Computed values

Formula  Space group  System  Theory  Remark  Result  experiment
hexagonal Ge₂Sb₂Te₅  P3̄m1  -  r²SCAN+rVV10  -  vibrational entropy at 50 K 80.1 J/(mol K); vibrational entropy at 100 K 190.8 J/(mol K); vibrational entropy at 200 K 332.1 J/(mol K); vibrational entropy at 298 K 418.5 J/(mol K); vibrational entropy at 600 K 573.3 J/(mol K); vibrational entropy at 1000 K 687.6 J/(mol K)  standard entropy 378.86 J/(mol K) (layered tetradymite-like, 298 K, silver-saturated, extrapolated from 455-505 K, EMF of galvanic cells)
cubic InPd  Pm3̄m  -  PBEsol  -  average linear thermal expansion coefficient at room temperature 17.50 ×10⁻⁶ K⁻¹; average Grüneisen parameter at room temperature 3.005; heat capacity at room temperature under constant pressure 51.46 J/(mol K); entropy S at T = 298.15 K 88.06 J/(mol K)  -
Zr2TaRh  P4/mmm  (110) surface, 4.6 Å film  PBEsol+DMFT  -  Sommerfeld coefficient 13.164 mJ/(mol K²)  -
tetragonal Cd₄Te₂SeS  I4̄2m  -  r²SCAN+rVV10  -  CV at 50 K 92.8 J/(mol K); CV at 100 K 149.6 J/(mol K); CV at 200 K 184.0 J/(mol K); CV at 298 K 192.0 J/(mol K); CV at 600 K 197.6 J/(mol K); CV at 1000 K 199.2 J/(mol K)  -
tetragonal Hf₃FeRu₂  P4/mmm  -  r2SCAN  -  hull distance 21 meV per atom; cohesive energy per atom 6.68 eV per atom; density of states at the Fermi energy 0.24 per eV per atom; bare electronic specific heat coefficient γ 3.36 mJ/(mol K²); ρ_calc 13.37 g/cm^3; E_form (SOC) -0.629 eV per atom  -
monoclinic In₆Se₇  P2₁/m  -  r²SCAN+rVV10  -  vibrational entropy at 50 K 100 J/(mol K); vibrational entropy at 100 K 242 J/(mol K); vibrational entropy at 200 K 437 J/(mol K); vibrational entropy at 298 K 560 J/(mol K); vibrational entropy at 600 K 784 J/(mol K); vibrational entropy at 1000 K 949 J/(mol K)  -
hexagonal GeSb₂Te₄  -  -  r²SCAN+rVV10  -  vibrational entropy at 50 K 63.7 J/(mol K); vibrational entropy at 100 K 154.0 J/(mol K); vibrational entropy at 200 K 265.3 J/(mol K); vibrational entropy at 298 K 333.2 J/(mol K); vibrational entropy at 600 K 453.6 J/(mol K); vibrational entropy at 1000 K 543.2 J/(mol K)  standard entropy 308.25 J/(mol K) (layered tetradymite-like, 298 K, silver-saturated, extrapolated from 455-505 K, EMF of galvanic cells)
monoclinic Zn₂MnTeO₆  C2/c  -  r²SCAN+U  -  CV at 50 K 30 J/(mol K); CV at 100 K 80 J/(mol K); CV at 200 K 151 J/(mol K); CV at 298 K 191 J/(mol K); CV at 600 K 231 J/(mol K); CV at 1000 K 242 J/(mol K)  -
tetragonal PtNiSi  P4/nmm  -  PBEsol+DMFT  -  Sommerfeld coefficient 0.780 mJ/(mol K²)  -
tetragonal Hf₃GeO₈  I4̄2m  -  r²SCAN+rVV10, harmonic  -  ω_upper/ω_lower of the lowest phonon gap (r2SCAN, 1 if none) 1.02; zero-point energy (ZPE) calculated with r2SCAN 72.6 meV per atom; r²SCAN-calculated S_vib at 298 K 221 J/(mol K)  -
monoclinic Lu₂Ti₂O₇  C2/m  -  r2SCAN  -  CV at 50 K 37 J/(mol K); CV at 100 K 92 J/(mol K); CV at 200 K 167 J/(mol K); CV at 298 K 208 J/(mol K); CV at 600 K 253 J/(mol K); CV at 1000 K 266 J/(mol K)  -
orthorhombic Pd₂Al  Pnma  -  r2SCAN  -  CV at 50 K 20.4 J/(mol K); CV at 100 K 45.3 J/(mol K); CV at 200 K 64.2 J/(mol K); CV at 298 K 69.6 J/(mol K); CV at 600 K 73.5 J/(mol K); CV at 1000 K 74.4 J/(mol K)  -
monoclinic RhPt₂Cd  C2/m  -  PBEsol+DMFT  -  Sommerfeld coefficient 8.944 mJ/(mol K²)  -
rhombohedral GaSiPN₄  R3̄  -  first-order quasi-harmonic phonons in HSE06 (with r²SCAN's k-mesh correction)  -  mean linear thermal expansivity αV/3 at room temperature from HSE06 1.4 ×10⁻⁶ K⁻¹; mean linear thermal expansion coefficient from 300 to 1000 K calculated with HSE06 2.8 ×10⁻⁶ K⁻¹; HSE06-calculated mean Grüneisen constant at room temperature 0.44; rate of pressure rise with temperature at constant volume (HSE06, 300 K) 0.95 MPa/K; Reuss bound on the bulk modulus at room temperature calculated with the HSE06 hybrid functional 229.2 GPa; Cp(300 K) from HSE06 99.4 J/(mol K)  -
monoclinic AgCuGeSe₃  Cc  -  r2SCAN  -  CV at 50 K 61.2 J/(mol K); CV at 100 K 106.8 J/(mol K); CV at 200 K 135.6 J/(mol K); CV at 298 K 142.8 J/(mol K); CV at 600 K 148.2 J/(mol K); CV at 1000 K 148.8 J/(mol K)  -
amorphous C-H (40 at.% H, balance C, density 2.467 g/cm³)  -  -  r²SCAN+rVV10  a learned potential made the glass; the glass is under strong stress  vibrational entropy at room temperature 0.397 k_B per atom; vibrational zero-point energy 240 meV per atom  -